Computed values

wolframite-type scandium tantalate
functional: r2SCAN
bulk modulus B: 190 GPa

Na4BiInO6 (C2)
functional: r2SCAN
electron band mass: 0.40 mₑ

TiAl3-type NbGa3
functional: PBE
net magnetization: 0.00 μ_B/atom

AsSeI (P21/c)
functional: r2SCAN
ε_inf: 8.76

LaTh2B2C3 (P2/m)
functional: r2SCAN+rVV10
highest Drude plasma frequency along any direction: 3.56 eV
ħω_p,max − ħω_p,min: 1.53 eV

Th2N2S (P-3m1)
functional: HSE06
net magnetization: 0.00 μ_B/atom

grimaldiite (chromium oxide hydroxide) (R-3m), start: HSE06
functional: spin-polarised G0W0@HSE06
HSE06+G0W0 offset of the lowest empty d level above the conduction band minimum: 0.00 eV

BaCuScS3 (Cmcm)
functional: PBE
density ρ: 4.39 g cm⁻³
energy above the lowest-energy combination of other phases: -71 meV atom⁻¹
atomization energy per atom: 4.77 eV/atom

Ba4Pd3Si2P3 (R3)
functional: r2SCAN
net magnetization: 0.00 μ_B/atom

calcite-type GaBO3 (R-3c), -3% biaxial strain in the (0001) plane
functional: LDA
calculated Eg^dir: 4.039 eV

Ir3Sn2S2 (R-3m)
functional: SevenNet-l3i5 (machine-learned potential)
frequency of the lowest Γ-point optical mode (negative values denote imaginary frequencies): -53.29 1/cm

GeO2 (I41/amd)
functional: r2SCAN+rVV10
net magnetization: 0.00 μ_B/atom